Q: What does r²SCAN give for TlCrP₂S₇ (#5)?
A: The energy above the ground-state hull is 0.0 meV per atom, the cohesive energy (E_coh) is 3.54 eV per atom, the volumetric mass density is 3.44 g/cc and the formation enthalpy with spin-orbit coupling is -0.522 eV per atom.